Crystal & Symmetry & Case & Method & Result \\
\hline
Nb$_{6}$MoPd & I4/mmm & -1.5% biaxial strain in the (110) plane & DFT-r2SCAN & strain normal to the (110) plane 1.687 % \\
1:2 ordered perovskite Ba$_{3}$MgTa$_{2}$O$_{9}$(10$\bar{1}$3) & - & - & DFT-r2SCAN & surface energy 1.21 J/m2 \\
LiAg$_{4}$Br$_{5}$ & I4/m & - & r2SCAN+D3(BJ)-ATM & volume 23.3 Å³/atom \\
ordered Hg$_{0.5}$Cd$_{0.5}$Te$_{0.5}$S$_{0.5}$ & R3m & electrons in the conduction band & HSE06+SOC & highest power factor over relaxation time (600 K) 2.6 ×10¹⁰ W/(m K² s); highest power factor over relaxation time (900 K) 5.4 ×10¹⁰ W/(m K² s) \\
calcite-type FeBO$_{3}$ & - & +2% uniaxial strain along [0001] & DFT-HSE06 & magnetic moment 0.00 μB/atom \\
Lu$_{6}$TeO$_{12}$ & R$\bar{3}$ & on the lattice of Y6TeO12 & DFT-HSE06 & lowest optical phonon at the zone centre (negative if imaginary) 79.03 cm⁻¹ \\
Cu(NH$_{3}$)Cl & I2$_{1}$3 & - & r2SCAN+rVV10 & bulk over shear modulus 2.69; longitudinal sound speed 3.66 km/s; transverse sound speed 1.82 km/s; mean sound speed 2.05 km/s; Debye temperature 268 K; minimum lattice thermal conductivity 0.79 W/(m K) \\
Sc$_{6}$O$_{5}$N & C2/m & - & DFT-r2SCAN & bulk modulus 191 GPa \\